First-principles data

When the (V_Si–Li_i) defect complex in alpha-quartz SiO2 is calculated with PBE0 (remark: the host may rearrange around v_Si–Li_i(+1)), the E_b (> 0 is attractive) for V_Si[0] + Li_i[+1] → (V_Si-Li_i)[+1] is -0.08 eV. We ran HSE06 on the (F_O–F_O) defect complex in ordered Hf0.5Zr0.5O2 in Pc, monoclinic (chemically ordered alloy) and found that its E_b (> 0 is attractive) for F_O[+1] + F_O[+1] → (F_O-F_O)[+2] is -0.16 eV. We ran HSE06 on the (Al_Ga–S_O) defect complex in beta-Ga2O3 and found that its E_b (> 0 is attractive) for Al_Ga[0] + S_O[+2] → (Al_Ga-S_O)[+2] is -0.11 eV and its E_b (> 0 is attractive) for Al_Ga[0] + S_O[0] → (Al_Ga-S_O)[0] is -0.18 eV. We ran PBE0 on the (La_Hf–Mg_Hf) defect complex in ferroelectric orthorhombic HfO2 (remark: the host may rearrange around Mg_Hf(+1)) and found that its E_b (> 0 is attractive) for La_Hf[−1] + Mg_Hf[+1] → (La_Hf-Mg_Hf)[0] is 1.22 eV.